Calculations on the strontium cobalt niobium oxide Sr3CoNbO7 (Aea2) with hybrid DFT (HSE06) yield a unit cell volume (Z = 4) of 645.1 Å³ and a volume per atom of 13.44 Å³.
Calculations on LaZn2Al2 (I4/mmm) with DFT (r2SCAN) yield a conventional cell volume (Z = 2) of 197.8 Å³.
Calculations on the calcium barium titanium oxide CaBaTi2O6 (P4mm) with DFT (PBEsol) yield a unit cell volume of 120.9 Å³, a number of formula units Z of 1 and a volume per atom of 12.09 Å³.
With DFT (PBEsol), we obtain for RbO2Cl (Cmcm) a cell volume V of 319.2 Å³, a number of formula units Z of 4 and a volume per atom of 19.95 Å³.
Calculations on CuGeAsTe (Pmn2_1) with r2SCAN+rVV10 yield a unit cell volume (Z = 2) of 192.2 Å³.
With rVV10, we obtain for the niobium tin sulfide Nb2SnS6 (P-3m1) a volume of the conventional unit cell (Z = 1) of 190.2 Å³.
With r2SCAN+rVV10, we obtain for the magnesium cadmium zinc sulfide Mg2CdZnS4 (Pmn2_1) a volume of the conventional unit cell of 356.3 Å³ and a number of formula units Z of 2.
Calculations on CsN2F (C2/m) with r2SCAN+rVV10 yield a cell volume of 380.3 Å³ and a number of atoms in the cell of 16.
Calculations on RuNi2Cu (P-6m2) with MACE-MPA-0 (machine-learned potential) yield a unit cell volume of 48.13 Å³ and a number of atoms in the cell of 4.
With DFT (r2SCAN), we obtain for the Sc-Cu compound ScCu3 (Pmmn) a conventional cell volume (Z = 2) of 110.9 Å³ and a volume per atom of 13.86 Å³.
Calculations on the cobalt nickel silicide CoNi4Si10 (I4/m) with DFT (PBEsol) yield a conventional cell volume of 387.4 Å³ and a number of atoms in the cell of 30.
Calculations on the strontium zinc gallium silicide Sr2Zn3Ga4Si (P-4m2) with DFT (PBEsol) yield a volume of the conventional unit cell (Z = 1) of 196.2 Å³ and a volume per atom of 19.62 Å³.
With DFT (r2SCAN), we obtain for ScMn2Fe4Sn6 (Cmmm) a unit-cell volume of 456.0 Å³ and a number of atoms in the cell of 26.
Calculations on the lithium bismuth selenide Li7BiSe2 (I4/mmm) with DFT (r2SCAN) yield a unit cell volume of 367.6 Å³, a number of formula units Z of 2 and a volume per atom of 18.38 Å³.
Calculations on the indium iodide InI (Cmcm) with SCAN yield a cell volume V (Z = 4) of 304.1 Å³.
With DFT (PBEsol), we obtain for HfNiGa (P-62m) a unit-cell volume of 135.4 Å³ and a number of atoms in the cell of 9.
Calculations on Hf3GaC (Pm-3m) with MS-B86bl yield a cell volume V (5 atoms) of 86.71 Å³.
Calculations on the hafnium zirconium nickel antimonide Hf2ZrNi4Sb4 (I-42m) with DFT (r2SCAN) yield a unit cell volume (22 atoms) of 437.6 Å³.
Calculations on cubic TiO2 (Fm-3m) with DFT (r2SCAN) yield a unit cell volume of 110.8 Å³ and a number of atoms in the cell of 12.
Calculations on AgC2N3 (Cmcm) with HSE06+D3 yield a unit cell volume (24 atoms) of 371.0 Å³.
With r2SCAN+rVV10, we obtain for Cd2Rb2BrCl5 (Pmc2_1) a cell volume of 557.4 Å³ and a number of formula units Z of 2.
Calculations on the Ti-W-Fe compound Ti3WFe2 (P4/mmm) with MACE-MPA-0 (machine-learned potential) yield a unit cell volume (Z = 1) of 84.57 Å³.
With r2SCAN+rVV10, we obtain for Zn(OH)2·H2O (P21) a volume of the conventional unit cell (16 atoms) of 117.6 Å³ and a volume per atom of 7.350 Å³.
Calculations on the barium lead zirconium oxide BaPbZr2O6 (Amm2) with MACE-MPA-0+D3(BJ) (machine-learned potential) yield a cell volume (Z = 2) of 301.3 Å³.
Calculations on As4Se7 (P-1) with r2SCAN+D3(BJ) yield a unit cell volume of 580.8 Å³ and a number of atoms in the cell of 22.
With SevenNet-l3i5 (machine-learned potential), we obtain for the Ni-Cu compound Ni3Cu5 (P4mm) a unit cell volume of 90.29 Å³, a number of formula units Z of 1 and a volume per atom of 11.29 Å³.
With DFT-LDA, we obtain for LiBaSb (P63/mmc) a unit cell volume of 179.0 Å³ and a number of atoms in the cell of 6.
Calculations on the gold iridium oxide AuIrO2 (P6_3/mmc) with hybrid DFT (HSE06) yield a volume of the unit cell of 104.4 Å³ and a number of atoms in the cell of 8.
With DFT (r2SCAN), we obtain for the tin vanadium germanide SnV4Ge5 (I-4) a unit-cell volume (20 atoms) of 362.6 Å³.
With DFT (r2SCAN), we obtain for the Mg-Ni compound Mg5Ni (P4/mmm) a cell volume of 116.2 Å³ and a number of atoms in the cell of 6.
Calculations on BeCdSSe (Pmc21) with MS0 yield a unit cell volume (8 atoms) of 166.5 Å³.
With DFT (PBEsol), we obtain for Pd3As2Se2 (C2/m) a unit cell volume of 510.9 Å³ and a number of atoms in the cell of 28.